According to r2SCAN, Ba3Al2Sn2 (Immm) has a unit-cell volume of 505.4 Å³ and a number of formula units Z of 2.
According to r2SCAN, tetragonal BeCdO2 (I-42d) has a unit-cell volume of 167.1 Å³ and a number of atoms in the cell of 16.
At the PBEsol level, rock-salt KCl (Fm-3m) shows a unit-cell volume (Z = 4) of 245.5 Å³ and a volume per atom of 30.69 Å³.
At the MACE-MPA-0 (machine-learned potential) level, orthorhombic Pb2SnSe2Te (Immm) shows a unit-cell volume (12 atoms) of 373.0 Å³.